Compound  Space group  Theory  Remark  net magnetic moment per f.u. [Bohr magnetons]
In$_{3}$GaSeS$_{5}$  No. 156  r2SCAN  -  0.00
Ti-Ta-Mg compound TiTaMg$_{2}$  No. 123  HSE06  another spin order may be lower  1.75
Ca$_{7}$NbSi$_{4}$O$_{17}$F  No. 7  r2SCAN  -  0.00
RbRuSe2  C2/c  r2SCAN  -  0.00